First-principles data

double perovskite MnCoY₂O₆
functional: r2SCAN+U
energy of formation: -2.87 eV/atom

AuSn5Sb4 (space group I4/mmm)
functional: DFT (PBEsol)
volume: 27.0 Å³/atom

Zr2Pd2AlSb (space group I-42d), electrons
functional: HSE06 with spin–orbit coupling
Seebeck coefficient at 300 K (doping 1e+18 per cm³): -512 μV/K
Seebeck coefficient at 300 K (doping 1e+19 per cm³): -321 μV/K
Seebeck coefficient at 300 K (doping 1e+20 per cm³): -159 μV/K
Seebeck coefficient at 300 K (doping 1e+21 per cm³): -40 μV/K

Sn6SiO8 (space group F-43m)
functional: DFT (r2SCAN)
electronic permittivity by r2SCAN: 5.14